{"formula": "palladium indium arsenide Pd8In2As", "sg": "Immm, #71", "xc": "DFT (r2SCAN)", "electronic density of states at the Fermi level N(EF) [per eV per atom]": 0.41}
{"formula": "zirconium titanium nitride ZrTiN", "sg": "Pmmn, #59", "xc": "DFT (r2SCAN)", "electronic density of states at the Fermi level N(EF) [per eV per atom]": 0.61}
{"formula": "LaScNi2Si2", "sg": "P-3m1", "xc": "DFT (r2SCAN)", "electronic density of states at the Fermi level N(EF) [per eV per atom]": 0.41}
{"formula": "Cr2Ni9Rh intermetallic", "sg": "P4/mmm, #123", "xc": "DFT (r2SCAN)", "electronic density of states at the Fermi level N(EF) [per eV per atom]": 1.08}
{"formula": "Ir1 Se1 Te1", "sg": "P3m1, #156", "xc": "r2SCAN+rVV10", "electronic density of states at the Fermi level N(EF) [per eV per atom]": 0.65}
{"formula": "silver nickel sulfide AgNiS2", "sg": "R-3m, #166", "xc": "DFT (r2SCAN)", "electronic density of states at the Fermi level N(EF) [per eV per atom]": 0.51}
{"formula": "Ca2CuGa7 intermetallic", "sg": "P-4m2, #115", "xc": "DFT (r2SCAN)", "electronic density of states at the Fermi level N(EF) [per eV per atom]": 0.22}
{"formula": "Ni12ZnSn3 intermetallic", "sg": "P4/mmm, #123", "xc": "DFT (r2SCAN)", "electronic density of states at the Fermi level N(EF) [per eV per atom]": 0.64}
{"formula": "BaCa2Ag2Sn2 intermetallic", "sg": "R-3m, #166", "xc": "DFT (r2SCAN)", "electronic density of states at the Fermi level N(EF) [per eV per atom]": 0.11}
{"formula": "erbium cobalt carbide ErCoC2", "sg": "Amm2, #38", "xc": "DFT (r2SCAN)", "electronic density of states at the Fermi level N(EF) [per eV per atom]": 0.35}
{"formula": "As1 Ba2 Cu1 P1", "sg": "Cmc21, #36", "xc": "r2SCAN+rVV10", "electronic density of states at the Fermi level N(EF) [per eV per atom]": 0.52}
{"formula": "CoRuIr3 intermetallic", "sg": "C2/m, #12", "xc": "DFT (r2SCAN)", "electronic density of states at the Fermi level N(EF) [per eV per atom]": 0.87}
{"formula": "Y2Pt3Al", "sg": "P63/mmc", "xc": "DFT (r2SCAN)", "electronic density of states at the Fermi level N(EF) [per eV per atom]": 0.45}
{"formula": "P2 Sb1 Sc4", "sg": "Cmcm, #63", "xc": "DFT (r2SCAN)", "electronic density of states at the Fermi level N(EF) [per eV per atom]": 0.61}
{"formula": "Fe2CoAl8 intermetallic", "sg": "C2/m, #12", "xc": "DFT (r2SCAN)", "electronic density of states at the Fermi level N(EF) [per eV per atom]": 0.33}
{"formula": "Pd3Au2Zn intermetallic", "sg": "Cmmm, #65", "xc": "DFT (r2SCAN)", "electronic density of states at the Fermi level N(EF) [per eV per atom]": 0.26}
{"formula": "La2Pd3Ga2 intermetallic", "sg": "Cmcm, #63", "xc": "DFT (r2SCAN)", "electronic density of states at the Fermi level N(EF) [per eV per atom]": 0.56}
{"formula": "yttrium iridium silicide Y4Ir13Si9", "sg": "Pmmn, #59", "xc": "DFT (r2SCAN)", "electronic density of states at the Fermi level N(EF) [per eV per atom]": 0.35}
{"formula": "hafnium molybdenum phosphide HfMoP", "sg": "P-62m, #189", "xc": "DFT (r2SCAN)", "electronic density of states at the Fermi level N(EF) [per eV per atom]": 0.33}
{"formula": "barium gold indium silicide Ba2Au4InSi3", "sg": "P-4m2, #115", "xc": "DFT (r2SCAN)", "electronic density of states at the Fermi level N(EF) [per eV per atom]": 0.42}
{"formula": "La4Co2Cd3 intermetallic", "sg": "P2/m, #10", "xc": "DFT (r2SCAN)", "electronic density of states at the Fermi level N(EF) [per eV per atom]": 0.74}
{"formula": "Sr12Ag5In intermetallic", "sg": "Immm, #71", "xc": "DFT (r2SCAN)", "electronic density of states at the Fermi level N(EF) [per eV per atom]": 0.64}
{"formula": "scandium nickel silicide ScNi2Si", "sg": "P63/mmc, #194", "xc": "DFT (r2SCAN)", "electronic density of states at the Fermi level N(EF) [per eV per atom]": 0.49}
{"formula": "CaAu6Bi2 intermetallic", "sg": "P3m1, #156", "xc": "DFT (r2SCAN)", "electronic density of states at the Fermi level N(EF) [per eV per atom]": 0.29}
{"formula": "Tb3Al intermetallic", "sg": "Pm-3m, #221", "xc": "DFT (r2SCAN)", "electronic density of states at the Fermi level N(EF) [per eV per atom]": 0.96}
{"formula": "Ti5Ta2Pd intermetallic", "sg": "Fmm2, #42", "xc": "DFT (r2SCAN)", "electronic density of states at the Fermi level N(EF) [per eV per atom]": 1.09}
{"formula": "Sc3ZnAl intermetallic", "sg": "Cmcm, #63", "xc": "DFT (r2SCAN)", "electronic density of states at the Fermi level N(EF) [per eV per atom]": 0.61}
{"formula": "hafnium titanium tantalum nitride Hf2Ti3TaN6", "sg": "C2/m, #12", "xc": "DFT (r2SCAN)", "electronic density of states at the Fermi level N(EF) [per eV per atom]": 0.42}
{"formula": "As3 P1 S4 Sc8", "sg": "R-3m, #166", "xc": "DFT (r2SCAN)", "electronic density of states at the Fermi level N(EF) [per eV per atom]": 0.36}
{"formula": "CaAu6Sn2 intermetallic", "sg": "P4/mmm, #123", "xc": "DFT (r2SCAN)", "electronic density of states at the Fermi level N(EF) [per eV per atom]": 0.29}
{"formula": "ZrNiBN", "sg": "P4/nmm", "xc": "DFT (r2SCAN)", "electronic density of states at the Fermi level N(EF) [per eV per atom]": 0.35}
{"formula": "V3Co4B7", "sg": "Cmcm", "xc": "DFT (r2SCAN)", "electronic density of states at the Fermi level N(EF) [per eV per atom]": 0.55}